Calculated properties

PbCdS2 (P-4m2, #115) by MS2 → theoretical band gap 1.36 eV
Mn4Co4NiSn (R-3m) by PBE → theoretical band gap 0.00 eV
chromium oxyhydroxide (CrO(OH)) (Pmn2_1, #31) by HSE06 → theoretical band gap 4.37 eV; vs measured: CrO(OH) (phase not stated): optical gap = 3.0 eV (n-type inner layer of passive film on Cr, pH 8.5 buffer, photocurrent spectroscopy)
4H-InP (P63mc) by DD-r2SCANH with spin-orbit coupling → theoretical band gap 1.51 eV; vs measured: InP (F-43m): band gap = 1.35 eV (300 K)